Computed values

compound  space group  theory  result
Ge2Si8TaW4  I4/mmm, tetragonal  r2SCAN  rigidity modulus 184 GPa; E 431 GPa; ν 0.17; density 10.2 g/cm³; B 216 GPa; universal anisotropy 0.22
Au3Bi2Ge2  C2/m, monoclinic  r2SCAN+rVV10  rigidity modulus 11.0 GPa; E 31.1 GPa; ν 0.42; density 11.3 g/cm³; B 60.9 GPa; universal anisotropy 2.5
Al5MnZr  P4/mmm, tetragonal  r2SCAN  rigidity modulus 68.4 GPa; E 167 GPa; ν 0.22; density 3.98 g/cm³; B 99.5 GPa; universal anisotropy 0.41
MnSi6V2  C222, orthorhombic  r2SCAN  rigidity modulus 161 GPa; E 373 GPa; ν 0.16; density 4.96 g/cm³; B 182 GPa; universal anisotropy 0.03
AlCa2MoO6  P21/c, monoclinic  r2SCAN+U  rigidity modulus 99.2 GPa; E 253 GPa; ν 0.28; density 4.55 g/cm³; B 188 GPa; universal anisotropy 0.10
CoMn  P4/nmm, tetragonal  r2SCAN  rigidity modulus 86 GPa; E 212 GPa
Ba2O6TeZn  Fm-3m, cubic  r2SCAN  rigidity modulus 60 GPa; E 156 GPa
In9La2Y  P4/mmm, tetragonal  r2SCAN  rigidity modulus 29.8 GPa; E 76.0 GPa; ν 0.28; density 7.38 g/cm³; B 56.3 GPa; universal anisotropy 0.05
GeO4V  Cmmm, orthorhombic  r2SCAN+U  rigidity modulus 146 GPa; E 370 GPa; ν 0.26; density 5.43 g/cm³; B 261 GPa; universal anisotropy 0.97
Cu2GaSc3  P-3m1, trigonal  r2SCAN  rigidity modulus 44 GPa; E 114 GPa
C6Hf5Nb  C2/m, monoclinic  r2SCAN  rigidity modulus 205 GPa; E 487 GPa; ν 0.19; density 11.9 g/cm³; B 258 GPa; universal anisotropy 0.01
Al5LiS8  F-43m, cubic  r2SCAN  rigidity modulus 43 GPa; E 110 GPa
WPt12In3  P4/mmm  r2SCAN  rigidity modulus 79.2 GPa; E 213 GPa; ν 0.35; density 18.6 g/cm³; B 230 GPa; universal anisotropy 0.24
B4Ti3Zn  Pmmm, orthorhombic  r2SCAN  rigidity modulus 184 GPa; E 423 GPa
AuI2K5O2  Pbam, orthorhombic  r2SCAN+rVV10  rigidity modulus 16.9 GPa; E 41.9 GPa; ν 0.24; density 4.15 g/cm³; B 27.1 GPa; universal anisotropy 0.15
GeInPd4Pt  P4/mmm, tetragonal  r2SCAN  rigidity modulus 57.8 GPa; E 156 GPa; ν 0.35; density 11.9 g/cm³; B 170 GPa; universal anisotropy 0.34
CoSnTb  Pnma, orthorhombic  r2SCAN  rigidity modulus 48.9 GPa; E 121 GPa; ν 0.24; density 8.82 g/cm³; B 76.1 GPa; universal anisotropy 0.42
CrGaSe8Ti3  R3m, rhombohedral  r2SCAN  rigidity modulus 32.8 GPa; E 82.4 GPa; ν 0.26; density 5.19 g/cm³; B 56.4 GPa; universal anisotropy 0.23
CdAlBiTe  R3m  r2SCAN+rVV10  rigidity modulus 19 GPa; E 51 GPa
CrO48Ti23  P1, triclinic  r2SCAN+U  rigidity modulus 68 GPa; E 183 GPa
CMg2SbSc  P4/mmm, tetragonal  r2SCAN  rigidity modulus 73.5 GPa; E 173 GPa; ν 0.18; density 4.26 g/cm³; B 88.5 GPa; universal anisotropy 0.04
BRe2V  Cmcm, orthorhombic  r2SCAN  rigidity modulus 184 GPa; E 467 GPa
W2NiP3  C2/m  r2SCAN  rigidity modulus 112 GPa; E 287 GPa
Ga3Ta5  I4/mcm, tetragonal  r2SCAN  rigidity modulus 95 GPa; E 244 GPa